First-principles data

Task: estimate the r²SCAN and r²SCAN+rVV10 result for Te2SO7 (Pmn2_1).
Answer: highest polar longitudinal frequency 1228 cm-1

Q: What does DFT-r2SCAN give for Zr2Ni2InSb (I-42d)?
A: The highest polar longitudinal frequency is 253 cm-1.

Q: What does r²SCAN and r²SCAN+rVV10 give for GeS (Imm2)?
A: The highest polar longitudinal frequency is 339 cm-1.

Task: estimate the DFT-r2SCAN result for TbBS3 (Pna2_1).
Answer: highest polar longitudinal frequency 900 cm-1

Q: What does r²SCAN+U and HSE06 give for perovskite TbCrO3?
A: The highest polar longitudinal frequency is 722 cm-1.

Task: estimate the r²SCAN and r²SCAN+rVV10 result for K2AgSb (Cmcm).
Answer: highest polar longitudinal frequency 203 cm-1

Q: What does DFT-r2SCAN give for β-Ga2O3?
A: The highest polar longitudinal frequency is 791 cm-1.

Q: What does r²SCAN+U and HSE06 give for Mg2Ta2VO8 (C2/c)?
A: The highest polar longitudinal frequency is 859 cm-1.

Q: What does r²SCAN and r²SCAN+rVV10 give for TlAlSe2 (I4/mcm)?
A: The highest polar longitudinal frequency is 378 cm-1.

Q: What does DFT-r2SCAN give for Bi4Ge3O12 (I-43d)?
A: The highest polar longitudinal frequency is 812 cm-1.

Q: What does DFT-r2SCAN give for Sr2IrNbO6 (C2/m)?
A: The highest polar longitudinal frequency is 757 cm-1.

Task: estimate the DFT-r2SCAN result for o-P2O5.
Answer: highest polar longitudinal frequency 1410 cm-1

Task: estimate the r²SCAN and HSE06 result for BaCu(PO4)F (P2_12_12_1).
Answer: highest polar longitudinal frequency 1143 cm-1

Task: estimate the DFT-r2SCAN result for kieserite-type MgSeO4·H2O (C2/c).
Answer: highest polar longitudinal frequency 3360 cm-1

Task: estimate the r²SCAN+U and HSE06 result for NaFeO2 (P4_12_12).
Answer: highest polar longitudinal frequency 756 cm-1

Q: What does DFT-r2SCAN give for Ca3Ga2P4 (C2/c)?
A: The highest polar longitudinal frequency is 387 cm-1.